Computed values

MgP2 in No. 33
functional: r²SCAN
lowest optical phonon at the zone centre (negative if imaginary): 67.83 cm⁻¹
mean lattice thermal conductivity at 300 K: 12.53 W/(m K)
mean lattice thermal conductivity at 300 K with a single isotope of each element: 12.65 W/(m K)

Ni5Ir2Fe3 in No. 156, under uniaxial strain of +1.5% in the [0001] direction
functional: GGA-PBEsol
magnetic moment: 1.00 μB per atom

Tl-2212 (Tl-2212)
functional: r2SCAN0
Debye temperature: 364 K
measured: Debye temperature 260 K (calorimetric)

BiAgBaSe3 in No. 11
functional: r2SCAN + spin-orbit coupling
remark: The undoped crystal's own electrons and holes change the coefficient by 10 μV/K or more up to 10¹⁸ per cm³ at 600 K and up to 10¹⁹ at 900 K, and the second set's often at heavier doping and lower temperature too. Those values, of which some even have their sign reversed, hang on the gap, and on giving electrons and holes the same relaxation time. r2SCAN usually makes a gap too narrow. HSE06 gives these bands a gap of 1.00 eV
undoped conductivity over relaxation time (600 K): 0.021 ×10¹⁸ per Ω m s
undoped conductivity over relaxation time (900 K): 0.24 ×10¹⁸ per Ω m s

wurtzite-derived Mg2PN3, under uniaxial strain of +0.75% in the [001] direction
functional: HSE06+BSE
binding energy of the lowest direct exciton: 0.582 eV
reflectance at 589 nm: 12.70 %
refractive index at 589 nm: 2.107

Ag2Cr2GeS6 in C2/m, (010) surface, ending in half a plane of GeS2 over AgCr
functional: r²SCAN
filled surface states above valence top: 0.33 eV
empty surface states below conduction bottom: 0.18 eV
tensile surface stress averaged over directions: 0.2 N/m

Ga5Cu in No. 140
functional: r²SCAN
theoretical band gap: 0.00 eV

δ′-Al3Li in No. 221
functional: r²SCAN
mean Bader basin volume (Li): 3.3 Å³
mean Bader basin volume (Al): 20.2 Å³

ZnGaAlO4 in Imma
functional: r2SCAN shifted to the HSE06 gap
onset of direct absorption at 1 per μm: 5.22 eV
theoretical onset above band gap: 0.11 eV
onset of direct absorption at 10 per μm: 5.88 eV
direct absorption at 589 nm: 0.00 per μm
efficiency of an ideal solar cell 0.5 μm thick by direct absorption: 0.0 %

Mn3Sr5O12F in No. 176
functional: r2SCAN+U
gap slope with pressure: 6.4 meV/GPa
theoretical gap slope with log volume: -0.50 eV
theoretical least direct gap slope with log volume: -0.48 eV
log moment slope with log volume: 0.13
hydrostatic bulk modulus: 77.3 GPa

Mg2O3H3Cl in No. 62
functional: r²SCAN
energy above hull: 0.0 meV/atom
cohesive energy: 4.22 eV/atom
density: 2.28 g/cm³

Rh6Cr5Si in No. 71
functional: r²SCAN
mean Bader basin volume (Cr): 10.3 Å³
mean Bader basin volume (Rh): 16.6 Å³
mean Bader basin volume (Si): 10.0 Å³

BaYb2O4 in Pnma
functional: r²SCAN
elastic constant (C44): 65.3 GPa
elastic constant (C55): 65.1 GPa
elastic constant (C66): 58.8 GPa

BiCa3P in No. 59
functional: r2SCAN+rVV10
electron density of states mass: 0.52 m_e
effective density of conduction states at 300 K: 9.4e+18 per cm³
distance to the next conduction band: 0.61 eV
hole mass: 0.85 m_e
hole density of states mass: 1.8 m_e
effective density of valence states at 300 K: 5.9e+19 per cm³

AgIrS2O8 in No. 12
functional: r²SCAN
theoretical band gap: 2.18 eV

Sc4Ag2CuAl in R-3m, neutral Cu-on-Al antisite, 32-atom cell
functional: HSE
density of states within about 0.4 eV of the Fermi level: 0.565 states/eV per atom

PtIrSrGe2 in No. 129
functional: r²SCAN
states at the Fermi level: 0.37 per eV per atom

amorphous HfSiO4–Ta3Zr interface
functional: r2SCAN with HSE06 band edges
remark: a learned potential made the glass; doubtful
hole barrier: 4.768 eV

ZnFe4 in No. 87
functional: r²SCAN
permittivity at 633 nm (ε1): -4.6
permittivity at 633 nm (ε2): 16

K2NiSb2 in Cmcm
functional: r2SCAN+rVV10
hole mass (along c): 1.1 m_e

In2CaGe in No. 123
functional: r²SCAN
quadrupole coupling size (In): 93.9 MHz
highest NQR line (In): 15.3 MHz
field gradient Vzz (Ge): 13.3 ×10²¹ V/m²
field gradient's asymmetry (Ge): 0.00
quadrupole coupling size (Ge): 63.1 MHz
highest NQR line (Ge): 10.5 MHz

Al2SiO5 in No. 15
functional: r²SCAN
density: 3.72 g/cm³
energy above competing phases: 253 meV/atom
cohesive energy: 6.21 eV/atom
measured: Al2SiO5 (β): density 3.25 g/cm³

Zr2SSe2Te in No. 8
functional: rVV10
density of states within about 0.2 eV of the Fermi level: 0.105 states/eV per atom
shear modulus (Hill average): 20.13 GPa
Young's modulus (Hill average): 49.76 GPa
Poisson's ratio (Hill average): 0.236

Na2PdSnF8 in P-1
functional: r²SCAN
mean Bader charge (Na): 0.92 e
mean Bader charge (Pd): 1.16 e
mean Bader charge (Sn): 2.83 e
mean Bader charge (F): -0.73 e

TiCu2S3 in No. 12, p-type transport
functional: r2SCAN + spin-orbit coupling
remark: The undoped crystal's own electrons and holes change the coefficient by 10 μV/K or more up to 10¹⁹ per cm³ at 600 K and up to 10²⁰ at 900 K, and the second set's often at heavier doping and lower temperature too. Those values hang on the gap, and on giving electrons and holes the same relaxation time. r2SCAN usually makes a gap too narrow
Seebeck coefficient at 300 K (doping 1e+18 per cm³): 588 μV/K
Seebeck coefficient at 300 K (doping 1e+19 per cm³): 393 μV/K
Seebeck coefficient at 300 K (doping 1e+20 per cm³): 210 μV/K
Seebeck coefficient at 300 K (doping 1e+21 per cm³): 81 μV/K

Fe11VY in No. 44
functional: r²SCAN
formation energy: -0.03 eV per atom

hafnium oxysulfide in No. 198, H(i), at the allowed chemical potentials that minimize its formation energy
functional: r2SCAN with HSE06 band edges
formation energy with Fermi level in mid gap: 1.74 eV

Ga4La in No. 139
functional: HSE
lowest optical phonon at the zone centre (negative if imaginary): 64.75 cm⁻¹

HfCu in No. 221
functional: GGA-PBEsol
volume: 16.3 Å³ per atom

stannite HgCu2SiTe4 in No. 121, S(Te), site fraction 1/16
functional: r²SCAN
lattice constant a: 6.121 Å
lattice constant c: 11.71 Å
mean distance from the doped site to its 4 nearest neighbours: 2.420 Å
change in volume per atom: -2.067 %

amorphous Zr36Hf26Nb23Al15 oxide
functional: r2SCAN+rVV10
remark: a learned potential made the glass; this method failed its lab check; its conductivities tend to be low
Allen-Feldman thermal conductivity (100 K): 0.425 W/(m K)
Allen-Feldman thermal conductivity (150 K): 0.607 W/(m K)
Allen-Feldman thermal conductivity (200 K): 0.745 W/(m K)
Allen-Feldman thermal conductivity (250 K): 0.846 W/(m K)
Allen-Feldman thermal conductivity (400 K): 1.01 W/(m K)
Allen-Feldman thermal conductivity (500 K): 1.06 W/(m K)

MgPt on amorphous ZrO2
functional: r2SCAN with HSE06 band edges
remark: a learned potential made the glass; doubtful
hole barrier: 4.027 eV